[r²SCAN with HSE06 band edges] A-lanthanum oxide, lanthanum-site chromium: transition level ε(+2/+3) measured from the VBM = 1.41 eV, transition level ε(+2/+3) measured down from the CBM = 3.88 eV, transition level ε(+1/+2) measured from the VBM = 1.66 eV, transition level ε(+1/+2) measured down from the CBM = 3.62 eV, transition level ε(−1/0) measured from the VBM = 3.67 eV, transition level ε(−1/0) measured down from the CBM = 1.62 eV
[DD-RSH-CAM] quartz-type boron arsenate, vacant oxygen site, Wyck. 6c, x/a = 0.13, y/b = 0.72, z/c = 0.29: transition level ε(0/+2) measured from the VBM = 3.96 eV, transition level ε(0/+2) measured down from the CBM = 5.02 eV
[r²SCAN with HSE06 band edges] YAG (YAG), vacant yttrium site: transition level ε(−3/−2) measured from the VBM = 2.73 eV, transition level ε(−3/−2) measured down from the CBM = 3.53 eV
[PBE0] zirconium silicate (I41/amd, #141), oxygen-site nitrogen paired with silicon-site phosphorus (remark: N_O–P_Si(+5) may not be converged; the host may rearrange around N_O–P_Si(+3); the host may rearrange around N_O–P_Si(+5)): transition level ε(+3/+5) measured from the VBM = 0.92 eV
[PBE0] monoclinic zirconia, zirconium-site germanium paired with zirconium-site niobium: transition level ε(+1/+2) measured from the VBM = 0.73 eV, transition level ε(−1/+1) measured from the VBM = 3.96 eV, transition level ε(−2/−1) measured from the VBM = 4.55 eV, transition level ε(−3/−2) measured from the VBM = 5.13 eV
[r²SCAN] zinc blende gallium arsenide, gallium-site boron paired with arsenic-site selenium (remark: at or just beyond a band edge in HSE06): transition level ε(0/+1) measured from the VBM = 1.06 eV
[HSE06] CuBO2 (I-42d), Cl on O's site (remark: further charges may be stable): transition level ε(−1/+1) measured from the VBM = 2.72 eV, transition level ε(−1/+1) measured down from the CBM = 0.18 eV
[r²SCAN with HSE06 band edges] BeSnP2 (I-42d, #122), tin-site antimony: transition level ε(0/+1) measured from the VBM = 1.22 eV, transition level ε(0/+1) measured down from the CBM = 0.42 eV, transition level ε(−1/0) measured from the VBM = 1.49 eV, transition level ε(−1/0) measured down from the CBM = 0.15 eV